compound & space group & case & theory & remark & result \\
\hline
rhombohedral Bi$_{2}$Se$_{3}$(0001)/monoclinic ScTaO$_{4}$(010) junction & - & - & r2SCAN+rVV10 & - & ideal work of separation 0.344 J/m2; minimum interfacial distance 2.98 Å; interface dipole -0.173 eV \\
ScInY2N4 & Cm & - & TASK & - & direction-averaged hole mass m$_{h}$ (harmonic mean) 0.738 m_e \\
rhombohedral PaHSeCl & R3m & - & r2SCAN+rVV10 & - & real part of the dielectric function at 633 nm 6.5; imaginary part of the dielectric constant at a wavelength of 633 nm 0.13 \\
eulytite-type Bi$_{4}$Ge$_{3}$O$_{12}$ & - & Ge$_{\mathrm{i}}$ center & r2SCAN with HSE06 band edges & - & ε(3-/2-) − E$_{v}$ 4.02 eV; E$_{c}$ − ε(3-/2-) 0.94 eV; ε(4-/3-) − E$_{v}$ 4.27 eV \\
CsK4Cl5 & Immm & - & r2SCAN+rVV10 shifted to the HSE06 gap & - & long-wavelength index of refraction 1.55; high-frequency dielectric constant 2.41; n at 589 nm 1.57; static electronic birefringence 0.003; double refraction for 589 nm light 0.003; Abbe coefficient 50 \\
monoclinic Ca$_{2}$SiF$_{8}$ (110) & C2/m & F-terminated, with F and Si beneath, from the bulk band edges & HSE & - & surface ionization potential 11.48 eV \\
LuCuB5O10 & Ibam & - & r2SCAN+U & - & formation energy -2.67 eV per atom \\
orthorhombic Ta$_{2}$RuAu & Pmm2 & - & r²SCAN & - & theoretical density 16.43 g cm⁻³; ΔE vs. competing phases 83 meV per atom; cohesive energy 6.61 eV per atom; Fermi-level density of states 0.74 per eV per atom \\
orthorhombic CaPt$_{3}$O$_{6}$ & Cmmm & free holes & r2SCAN+SOC & The undoped crystal's own electrons and holes change the coefficient by 10 μV/K or more up to 10¹⁸ per cm³ at 300 K, up to 10²⁰ at 600 K and up to 10²⁰ at 900 K, and the second set's often at heavier doping and lower temperature too. Those values hang on the gap, and on giving electrons and holes the same relaxation time. r2SCAN usually makes a gap too narrow. HSE06 gives these bands a gap of 1.02 eV & Seebeck coefficient S at T = 900 K and doping concentration 1e+18 cm⁻³ 150 uV/K; Seebeck coefficient S at T = 900 K and doping concentration 1e+19 cm⁻³ 156 uV/K; Seebeck coefficient S at T = 900 K and doping concentration 1e+20 cm⁻³ 193 uV/K; Seebeck coefficient S at T = 900 K and doping concentration 1e+21 cm⁻³ 123 uV/K \\
monoclinic La$_{4}$MgTe$_{7}$ & Cm & - & r2SCAN+rVV10 & - & conduction-band effective mass 0.61 m_e \\
tetragonal MnAlSi (110) & I4mm & 6.4 Å thick film & GGA-PBEsol & - & mean nearest-neighbor separation 2.427 Å; slab thickness between the outermost nuclei 4.383 Å; min. internuclear distance 2.354 Å \\
orthorhombic NbMnP & Pnma & - & r²SCAN & metallic, and in good metals electrons carry most of the heat & ratio of bulk to shear moduli (K/G) 1.54; v$_{l}$ 6.82 km/s; transverse sound velocity 4.02 km/s; average acoustic velocity 4.46 km/s; T$_{D}$ 558 K; minimum lattice thermal conductivity κ$_{min}$ 1.5 W/(m·K) \\
V12WAl3 & Pmmm & - & r²SCAN & - & principal EFG component V$_{zz}$ at the W site -5.66 ×10²¹ V/m²; EFG asymmetry parameter η at the W site 0.81 \\
monoclinic Sr$_{6}$RhZn$_{2}$ & P2$_{1}$/c & - & r²SCAN & - & site-resolved magnetic moment (Rh) 0.05 μ_B; site-resolved magnetic moment (Zn) 0.08 μ_B \\
monoclinic Rb$_{2}$HAsO$_{4}$·6H$_{2}$O & Cc & - & r²SCAN & - & distance between the nearest hydrogen and oxygen atoms 0.97 Å; distance between the nearest arsenic and oxygen atoms 1.67 Å; distance between the nearest rubidium and oxygen atoms 2.81 Å \\
orthorhombic NaVO(PO$_{4}$) & Pnma & - & r2SCAN+U and HSE06 & - & high-frequency dielectric constant 3.30; lattice contribution to the permittivity ε$_{latt}$ 5.33; index of refraction (n) 1.82; birefringence magnitude 0.170; normal-incidence reflectivity from ε$_{∞}$ 0.084; clamped-ion polarisability 9.42 Å³ per formula unit \\